First-principles data

1. YScAlN3 in P3m1, +1% strain applied along the [0001] axis: GGA-PBEsol mean transverse normal strain -0.187 %
2. double perovskite La2ZnPtO6, O vacancy, crystallographic site 4e, x/a = 0.35, y/b = 0.21, z/c = 0.05: r2SCAN with HSE06 band edges (remark: further charges may be stable) zero-phonon line for electron capture in charge state +1 2.22 eV, Franck-Condon shift dFC for capture of an electron by a center of charge +1 0.77 eV, avg. phonon energy (e⁻ capture at q = +1) 41 meV, lower bound on the HR factor for electron capture at charge +1 19.0, classical CC-diagram barrier to nonradiative electron trapping by a defect of charge +1 0.68 eV, peak emission energy Eem for electron capture at charge +1 (if radiative) 1.45 eV
3. V4Ge2C in Pbam: r²SCAN absorption cross section per unit volume of a small sphere in water from 400 to 700 nm 14 μm²/μm³, absorption cross section per unit volume of a small sphere in water from 700 to 1350 nm 4.3 μm²/μm³
4. Ta2WTi3 in Amm2: EAM (force field) K0 160 GPa
5. Mg2NF in I41/amd, at 600 K: r²SCAN phonon frequency at 50% of cumulative κ_lat (grain size 100 nm) 157 cm⁻¹, phonon frequency at 90% of cumulative κ_lat (grain size 100 nm) 407 cm⁻¹
6. CsAuSe3 in C2/c: r²SCAN lowest zone-centre optic mode frequency (negative when imaginary) 15.51 cm⁻¹, mean high-frequency relative permittivity 5.953, polarization-averaged long-wavelength refractive index 2.440
7. BaMnSi in P4/nmm: r2SCAN+rVV10 heat of formation -0.43 eV/atom
8. Ti4AgSi4 in C2/m: r²SCAN rigidity modulus 87.1 GPa, Young's modulus of elasticity 218 GPa, Poisson's ratio σ 0.25, ρ 4.98 g/cm³, modulus of hydrostatic compression 147 GPa, universal anisotropic index 0.27
9. Ti3Zn3N in Fd-3m: r²SCAN (remark: the magnetic order is undecided) site magnetic moment (max.) 0.19 μB, Js 0.00 T, absolute DOS spin polarization at EF 0.00 %, magnetic energy difference ΔE = E_other − EFM (lowest-energy other order) -1 meV per magnetic atom
10. full-Heusler Co2MnSi, single tin impurity atom: r²SCAN (remark: it replaces Si; with a chemical potential of -1.51 eV for the replaced atom) heat of solution with respect to the pure elemental solute 0.50 eV
11. InIr2O6 in P21/m: r²SCAN energy above the convex hull 88 meV/atom, cohesive energy 4.80 eV/atom, ρ 9.56 g/cm³, SOC-corrected formation energy -1.084 eV/atom
12. C12H24Si3 in Fdd2: r2SCAN+rVV10 DOS effective mass md* of the conduction band 5.0 mₑ, effective density of states for electrons at T = 300 K 2.8e+20 cm^-3, energy distance from the lowest conduction band to the next 0.00 eV, hole effective mass mh* 10 mₑ, DOS effective mass m*_DOS (holes) 9.5 mₑ, effective valence band density of states (300 K) 7.3e+20 cm^-3